Computed values

Q: What does r2SCAN+D3(BJ)-ATM give for a two-dimensional (2D) nanosheet of MoReS<sub>3</sub>Te [Pmn2<sub>1</sub>] (4 layers)?
A: The cleavage energy E<sub>cl</sub> is 0.38 J/m^2.